Computed values

According to vdW-DF3-opt1, ScAgGa (P-6m2) has a volume of the conventional unit cell of 53.63 Å³ and a number of atoms in the cell of 3.